Task: estimate the PBEsol result for cubic Mg$_3$CuO$_4$ (Pm$\bar{3}$m, no. 221).
Answer: conventional cell volume (8 atoms) 74.48 Å³

Task: estimate the r2SCAN+rVV10 result for BaTlBi (P3m1).
Answer: conventional cell volume 112.3 Å³ and number of atoms in the cell 3

Task: estimate the r2SCAN result for tetragonal Co$_2$PdGeSi$_2$ (P4/mmm, no. 123).
Answer: conventional cell volume 73.33 Å³ and number of formula units Z 1

Task: estimate the PBE result for tetragonal MnFe$_2$Ir$_2$Pt (P4/mmm, no. 123).
Answer: conventional cell volume 81.66 Å³, number of atoms in the cell 6 and volume per atom 13.61 Å³